Simulation summary

* BaInSn in P6₃/mmc, hexagonal, (10-14) surface: r2SCAN meta-GGA (remark: on (10−14), C next to In, O to Ba and In) r2SCAN CO₂* dissociation barrier 1.04 eV, E_TS(CO₂ dissociation, r²SCAN) -0.05 eV